Simulation summary

formula	theory	remark	result
amorphous Zr77Ni9P8Ta6	r2SCAN	a learned potential made the glass; this method failed its lab check	thermal conductivity (electron + phonon) at 100 K 1.95 W m-1 K-1; thermal conductivity (electron + phonon) at 150 K 2.77 W m-1 K-1; thermal conductivity (electron + phonon) at 200 K 3.55 W m-1 K-1; thermal conductivity (electron + phonon) at 250 K 4.33 W m-1 K-1; thermal conductivity (electron + phonon) at 400 K 6.67 W m-1 K-1; thermal conductivity (electron + phonon) at 500 K 8.26 W m-1 K-1
amorphous Zr50B31Al19	r2SCAN	a learned potential made the glass; this method failed its lab check	thermal conductivity (electron + phonon) at 600 K 7.39 W m-1 K-1
amorphous Mo$_{64}$Nb$_{36}$	r2SCAN	a learned potential made the glass; this method failed its lab check	thermal conductivity (electron + phonon) at 600 K 15.3 W m-1 K-1
amorphous Ti$_{0.6}$Ta$_{0.2}$Zr$_{0.2}$	r2SCAN	a learned potential made the glass; some cells are partly ordered; this method failed its lab check	thermal conductivity (electron + phonon) at 600 K 9.87 W m-1 K-1
amorphous Mo51W49	r2SCAN	a learned potential made the glass; some cells are partly ordered; this method failed its lab check	thermal conductivity (electron + phonon) at 100 K 2.63 W m-1 K-1; thermal conductivity (electron + phonon) at 150 K 3.77 W m-1 K-1; thermal conductivity (electron + phonon) at 200 K 4.86 W m-1 K-1; thermal conductivity (electron + phonon) at 250 K 5.94 W m-1 K-1; thermal conductivity (electron + phonon) at 400 K 9.20 W m-1 K-1; thermal conductivity (electron + phonon) at 500 K 11.4 W m-1 K-1
amorphous B$_{40}$Mo$_{54}$W$_{6}$	r2SCAN	a learned potential made the glass; this method failed its lab check	thermal conductivity (electron + phonon) at 600 K 10.4 W m-1 K-1
amorphous Al$_{15}$Ti$_{17}$W$_{68}$	r2SCAN	a learned potential made the glass; some cells are partly ordered; this method failed its lab check	thermal conductivity (electron + phonon) at 100 K 1.89 W m-1 K-1; thermal conductivity (electron + phonon) at 150 K 2.68 W m-1 K-1; thermal conductivity (electron + phonon) at 200 K 3.46 W m-1 K-1; thermal conductivity (electron + phonon) at 250 K 4.23 W m-1 K-1; thermal conductivity (electron + phonon) at 400 K 6.53 W m-1 K-1; thermal conductivity (electron + phonon) at 500 K 8.08 W m-1 K-1